wurtzite-derived Zn2PN3, gap: HSE06, wavelength: 589, thickness: 500
functional: r²SCAN with independent particles and HSE06's gap, where absorption reaches 1 per μm
remark: by direct transitions alone, 0.88 eV above the indirect gap
photon energy at which absorption reaches 1 per μm: 5.05 eV

Sb4TeSe5 (P2/m), elements: metals
functional: r²SCAN+rVV10
energy of the cheapest swap of two unlike atoms: 1.32 eV

WPt6Cu5 (Cmmm), neutral Pt vacancy, site 8n at 0 0.17 0.25, Pt-rich
functional: DFT-r2SCAN
remark: ends as Cu on Pt's site beside a vacancy of Cu
unrelaxed formation energy: 2.13 eV
change of net moment: 0.0 μB

ScMnPb (P4/nmm)
functional: HISS
density of states within about 0.4 eV of the Fermi level: 0.255 states/eV per atom
spin polarisation near the Fermi level: -36.82 %
largest spin moment on one atom: 4.451 μB

Sr3V2S8 (R-3m)
functional: DFT-r2SCAN
energy above hull: 51 meV/atom
cohesive energy: 4.53 eV/atom
density: 3.25 g/cm³

CdZnTe2 (Cm), Zn vacancy, site 2a at 0.49 0 0.49, in the growth that favours it most
functional: r²SCAN+rVV10 with HSE06 band edges
formation energy with Fermi level in mid gap: 0.60 eV

β-(InxGa1−x)2O3 (x = 0.125)/β-Al0.25In0.25Ga1.5O3 (substrate: β-Al0.25In0.25Ga1.5O3(010))
functional: a dielectric-dependent hybrid + SOC
remark: this method failed a lab check: barrier for holes
hole barrier from the first layer into the second: -0.0481 eV

In0.125Al0.875As/Ge on Ge(110)
functional: HSE06 + SOC
remark: this method failed a lab check: barrier for electrons
electron barrier from the first layer into the second: -0.036 eV

Fr3FeH6 (Fm-3m)
functional: DFT-r2SCAN
volume: 19 Å³ per atom

HgIn2SnBr4 (C2/m)
functional: r²SCAN+rVV10
field gradient Vzz (In): 3.67 ×10²¹ V/m²
field gradient's asymmetry (In): 0.02
quadrupole coupling size (In): 68.5 MHz
highest NQR line (In): 11.4 MHz
field gradient Vzz (Sn): 1.87 ×10²¹ V/m²
field gradient's asymmetry (Sn): 0.00

Fe3MnCo2Ni6 (Pm)
functional: SCAN
remark: doubtful: it includes the strain energy of another functional's geometry
formation energy: -0.1 eV per atom

Pt4NiAg (110) surface (P4/mmm), 3.9 Å film
functional: DFT (LDA)
remark: doubtful: it includes the strain energy of another functional's geometry
surface energy: 2.6 J/m²